Computed values

orthorhombic RuRh5Pt6 [Immm] by r2SCAN => conventional cell volume (24 atoms) 348.5 Å³
HfZr2S6 [P-31m] by rVV10 => conventional cell volume (9 atoms) 206.6 Å³, volume per atom 22.95 Å³